Q: What does r2SCAN give for Al1 Nb4 W3 in Pmmm?
A: The volume of the unit cell is 134.7 Å³ and the number of formula units Z is 1.

Q: What does HSE12s give for SrMg2Ag3 in P6/mmm?
A: The volume of the unit cell is 141.8 Å³ and the number of atoms in the cell is 6.

Q: What does LDA give for C1 Ti1 W1 in Pmn2₁?
A: The volume of the unit cell is 72.56 Å³ and the number of atoms in the cell is 6.

Q: What does WC give for AlHCl in I4/mmm?
A: The volume of the unit cell is 268.5 Å³ and the number of atoms in the cell is 12.